{"formula": "Ba1 S3 Zr1", "sg": "P3m1", "xc": "GGA-PBEsol", "cell volume V (5 atoms) [Å³]": 123.8, "volume per atom [Å³]": 24.76}
{"formula": "spinel CoRh2O4", "xc": "r2SCAN meta-GGA", "unit-cell volume [Å³]": 615.3, "number of formula units Z": 8}
{"formula": "BaCaTi2O6", "sg": "Fm-3m", "xc": "rigid-ion Morse (force field)", "conventional cell volume (40 atoms) [Å³]": 486.3, "volume per atom [Å³]": 12.16}
{"formula": "Cd1 Fr2 H4", "sg": "Pnma", "xc": "r2SCAN meta-GGA", "volume of the unit cell [Å³]": 695.5, "number of atoms in the cell": 28, "volume per atom [Å³]": 24.84}
{"formula": "Ni1 O1", "sg": "P4_2/mmc", "xc": "revPBE", "unit cell volume (4 atoms) [Å³]": 41.06}
{"formula": "Ir1 Mn1 O4", "sg": "I4_1md", "xc": "r2SCAN meta-GGA", "volume of the conventional unit cell [Å³]": 238.6, "number of atoms in the cell": 24}
{"formula": "Ga1 Ge3 Pr4", "sg": "Pmm2", "xc": "r2SCAN+rVV10", "unit cell volume [Å³]": 206.3, "number of formula units Z": 1}
{"formula": "Co1 Ni1 Si4", "sg": "C2/m", "xc": "GFN1-xTB (tight binding)", "volume of the conventional unit cell (24 atoms) [Å³]": 340.2}
{"formula": "Cu2 Ni1 O5 Si1", "sg": "C2/m", "xc": "r2SCAN+U", "volume of the conventional unit cell (Z = 4) [Å³]": 404.6}
{"formula": "Ag2ZrI6", "sg": "R-3", "xc": "r2SCAN+rVV10", "cell volume V (hexagonal axes) [Å³]": 944.5, "number of formula units Z": 3}
{"formula": "InAlSb2", "sg": "P-4m2", "xc": "GGA-PBE", "unit-cell volume [Å³]": 131.4, "number of formula units Z": 1}
{"formula": "Ti2MnPd2CoAl2", "sg": "P-4m2", "xc": "N12", "conventional cell volume [Å³]": 107.1, "number of atoms in the cell": 8}
{"formula": "Ca1 Y3", "sg": "P4/mmm", "xc": "WC", "unit cell volume [Å³]": 131.3, "number of atoms in the cell": 4}
{"formula": "Se2 Si1", "sg": "P-3m1", "xc": "MACE-MPA-0+D3(BJ) (machine-learned potential)", "volume of the unit cell (3 atoms) [Å³]": 62.01, "volume per atom [Å³]": 20.67}
{"formula": "C1 Ge2", "sg": "C2/m", "xc": "r2SCAN meta-GGA", "unit cell volume [Å³]": 2934, "number of formula units Z": 52}
{"formula": "α-PbO", "sg": "P4/nmm", "xc": "rev-vdW-DF2", "cell volume [Å³]": 81.95, "number of atoms in the cell": 4}
{"formula": "As1 N1 Nb1 Ta1", "sg": "Pc", "xc": "HSE06 hybrid DFT", "cell volume (Z = 2) [Å³]": 129.3, "volume per atom [Å³]": 16.16}
{"formula": "cubic CsPbF3", "xc": "LAK", "unit-cell volume (5 atoms) [Å³]": 112.4}
{"formula": "Ca1 Cl6 Fe2", "sg": "P-31m", "xc": "r2SCAN meta-GGA", "conventional cell volume (9 atoms) [Å³]": 207.6}
{"formula": "CrMn5RhIr5Pd", "sg": "I4mm", "xc": "r2SCAN meta-GGA", "volume of the unit cell (Z = 2) [Å³]": 358.0}
{"formula": "VRh3", "sg": "Pm-3m", "xc": "SG4", "unit-cell volume (4 atoms) [Å³]": 53.01, "volume per atom [Å³]": 13.25}
{"formula": "Rb2TiPoSe2", "sg": "C2/m", "xc": "r2SCAN+rVV10", "conventional cell volume (24 atoms) [Å³]": 891.6, "volume per atom [Å³]": 37.15}
{"formula": "La1 O6 Sr2 Ta1", "sg": "P2_1/c", "xc": "r2SCAN meta-GGA", "unit cell volume [Å³]": 301.2, "number of formula units Z": 2}
{"formula": "Ni1 P3 Si2", "sg": "Cc", "xc": "r2SCAN meta-GGA", "unit-cell volume [Å³]": 412.3, "number of formula units Z": 4}
{"formula": "zinc-blende TcN", "xc": "PET-MAD-S 1.6 (machine-learned potential)", "volume of the conventional unit cell (Z = 4) [Å³]": 95.19, "volume per atom [Å³]": 11.90}
{"formula": "Ag1 Pd5 Se1", "sg": "P4/mmm", "xc": "SevenNet-0 (machine-learned potential)", "cell volume V (Z = 1) [Å³]": 116.5, "volume per atom [Å³]": 16.64}
{"formula": "In4AuSb5", "sg": "R-3m", "xc": "PET-MAD-S 1.6 (machine-learned potential)", "cell volume (hexagonal axes, 30 atoms) [Å³]": 817.8, "volume per atom [Å³]": 27.26}
{"formula": "Be1 S2 Zn1", "sg": "Pmn2_1", "xc": "r2SCAN meta-GGA", "cell volume V [Å³]": 134.8, "number of formula units Z": 2}
{"formula": "ZrTe2O8", "sg": "P-3m1", "xc": "PBE+D3(BJ)", "cell volume [Å³]": 189.5, "number of atoms in the cell": 11}
{"formula": "Al4 Ga2 O9", "sg": "P-3c1", "xc": "r2SCAN meta-GGA", "cell volume V [Å³]": 266.4, "number of formula units Z": 2, "volume per atom [Å³]": 8.880}
{"formula": "Ag1 Cu3 Zr2", "sg": "P3m1", "xc": "optB86b-vdW", "volume of the conventional unit cell [Å³]": 98.92, "number of atoms in the cell": 6}
{"formula": "As1 Nd1 O4", "sg": "I4_1/amd", "xc": "r2SCAN meta-GGA", "unit cell volume (Z = 4) [Å³]": 343.4}